At the r2SCAN level, HfGeO$_{4}$ (hafnium germanate) (No. 65) shows a unit cell volume (12 atoms) of 130.8 Å³.

At the r2SCAN level, Y3H2S2 (R-3m) shows a unit cell volume (hexagonal axes) of 359.1 Å³, a number of atoms in the cell of 21 and a volume per atom of 17.10 Å³.

At the r2SCAN level, SnGeO4 (Pmn21) shows a unit cell volume of 128.0 Å³, a number of formula units Z of 2 and a volume per atom of 10.67 Å³.

According to HSE06, orthorhombic sodium tantalum oxide (No. 62) has a unit cell volume of 235.0 Å³, a number of atoms in the cell of 20 and a volume per atom of 11.75 Å³.